We ran LAK on VMnGa [I4mm] and found that its cell volume is 78.41 Å³ and its number of formula units Z is 2.

We ran DFT (r2SCAN) on hexagonal Co$_5$Pd [#189] and found that its volume of the unit cell is 68.82 Å³, its number of formula units Z is 1 and its volume per atom is 11.47 Å³.

We ran DFT-PBE on orthorhombic ThRuB$_2$ [#62] and found that its cell volume V (16 atoms) is 216.3 Å³.

When trigonal Ga$_6$P$_3$As$_2$Sb [#156] is calculated with PET-OMAD-S (machine-learned potential), the cell volume is 266.8 Å³, the number of formula units Z is 1 and the volume per atom is 22.23 Å³.

When KCr15S24 [P2] is calculated with DFT (r2SCAN), the unit cell volume is 822.0 Å³ and the number of formula units Z is 1.

When tetragonal Na$_3$PSe$_4$ (sodium tetraselenophosphate) [#114] is calculated with DFT (r2SCAN), the unit cell volume is 392.2 Å³ and the number of atoms in the cell is 16.

We ran SevenNet-0 (machine-learned potential) on hexagonal AlB$_2$ (aluminum diboride) [#191] and found that its cell volume V (3 atoms) is 25.65 Å³ and its volume per atom is 8.552 Å³.

We ran DFT (r2SCAN) on orthorhombic Ba$_3$Zn$_2$O$_5$ [#61] and found that its cell volume is 680.4 Å³ and its number of atoms in the cell is 40.

When monoclinic WTa$_3$Si$_2$Ge$_2$ [#6] is calculated with DFT (r2SCAN), the unit cell volume (Z = 1) is 128.6 Å³ and the volume per atom is 16.08 Å³.

We ran HISS on Ag2PbSeTe2 [Cmc21] and found that its unit-cell volume is 778.5 Å³ and its number of atoms in the cell is 24.

When L21 Ni$_2$CuSn is calculated with DFT-PBE, the unit cell volume (16 atoms) is 220.6 Å³.

We ran DFT (r2SCAN) on A15 Nb3Sn [Pm-3n] and found that its unit cell volume is 149.2 Å³ and its number of formula units Z is 2.